TaIrZn intermetallic (space group P-62m, #189) was studied in r²SCAN, where its interband ε2 (3 eV) equals 17 and its interband ε2 (5 eV) equals 14.